{"compound": "Au2ClI", "space_group": "P4mm", "method": "r²SCAN+D4", "conventional cell volume [Å³]": 104.3, "number of formula units Z": 1}
{"compound": "CsRbGe2Cl6", "space_group": "Pm", "method": "GGA-PBEsol", "conventional cell volume [Å³]": 316.8, "number of formula units Z": 1, "volume per atom [Å³]": 31.68}
{"compound": "magnesium niobium selenide (Mg2Nb2Se7)", "space_group": "C2/m", "method": "r²SCAN", "conventional cell volume (Z = 2) [Å³]": 628.4, "volume per atom [Å³]": 28.57}
{"compound": "Co2PtNi intermetallic", "space_group": "Cmmm", "method": "GGA-PBEsol", "conventional cell volume (Z = 2) [Å³]": 94.72, "volume per atom [Å³]": 11.84}
{"compound": "Sr4CrOsTc2O12", "space_group": "P-1", "method": "r²SCAN", "conventional cell volume [Å³]": 242.4, "number of formula units Z": 1}
{"compound": "magnesium gallium selenide (MgGa2Se4)", "space_group": "P-42m", "method": "GGA-PBEsol", "conventional cell volume (7 atoms) [Å³]": 173.9}
{"compound": "CuNi intermetallic", "space_group": "P4/mmm", "method": "GGA-PBEsol", "conventional cell volume [Å³]": 64.83, "number of atoms in the cell": 6}
{"compound": "lead cadmium tin telluride (Pb4Cd2SnTe7)", "space_group": "R3m", "method": "GGA-PBEsol", "conventional cell volume (hexagonal axes) [Å³]": 1308, "number of formula units Z": 3, "volume per atom [Å³]": 31.13}
{"compound": "cadmium phosphide (Cd7P10)", "space_group": "Fdd2", "method": "r²SCAN", "conventional cell volume [Å³]": 2973, "number of formula units Z": 8, "volume per atom [Å³]": 21.86}
{"compound": "β-germanium(IV) nitride", "space_group": "P6_3/m", "method": "GGA-PBEsol", "conventional cell volume (Z = 2) [Å³]": 173.4}
{"compound": "ferric oxychloride (FeOCl)", "space_group": "I4/m", "method": "r²SCAN+rVV10", "conventional cell volume (Z = 8) [Å³]": 375.4}
{"compound": "mercury zinc indium chloride (HgZn2In2Cl6)", "space_group": "P-1", "method": "r²SCAN+rVV10", "conventional cell volume [Å³]": 292.6, "number of formula units Z": 1}
{"compound": "CrFePd5Pt", "space_group": "Amm2", "method": "GGA-PBEsol", "conventional cell volume (Z = 2) [Å³]": 225.8, "volume per atom [Å³]": 14.11}
{"compound": "Cu(C3H4O3N)2·2H2O", "space_group": "P-1", "method": "r²SCAN+rVV10", "conventional cell volume [Å³]": 248.5, "number of formula units Z": 1}
{"compound": "sodium germanide (Na5Ge2)", "space_group": "R-3m", "method": "HSE", "conventional cell volume (hexagonal axes) [Å³]": 499.6, "number of atoms in the cell": 21}
{"compound": "Ag2HgSiS3Se", "space_group": "Cm", "method": "HSE", "conventional cell volume (16 atoms) [Å³]": 373.6}
{"compound": "cesium copper oxide (CsCuO2)", "space_group": "Cmcm", "method": "DFT-LDA", "conventional cell volume [Å³]": 324.8, "number of formula units Z": 4, "volume per atom [Å³]": 20.30}
{"compound": "VCu3 intermetallic", "space_group": "Pm-3m", "method": "r²SCAN", "conventional cell volume [Å³]": 50.36, "number of atoms in the cell": 4, "volume per atom [Å³]": 12.59}
{"compound": "HfMo2N3", "space_group": "P63/mmc", "method": "GGA-PBEsol", "conventional cell volume (12 atoms) [Å³]": 124.1, "volume per atom [Å³]": 10.34}
{"compound": "LaTiPt2Al intermetallic", "space_group": "I-4m2", "method": "r²SCAN-L", "conventional cell volume [Å³]": 201.9, "number of formula units Z": 2}
{"compound": "w-boron nitride", "space_group": "P6_3mc", "method": "GGA-PBEsol", "conventional cell volume (4 atoms) [Å³]": 23.77}
{"compound": "vanadium nitride (V4N)", "space_group": "Cmmm", "method": "r²SCAN+rVV10", "conventional cell volume (Z = 2) [Å³]": 116.3}
{"compound": "Hg3Te2S", "space_group": "Imm2", "method": "r²SCAN+rVV10", "conventional cell volume (Z = 2) [Å³]": 377.3}
{"compound": "Cr2Al3", "space_group": "P4132", "method": "GGA-PBEsol", "conventional cell volume [Å³]": 268.6, "number of formula units Z": 4, "volume per atom [Å³]": 13.43}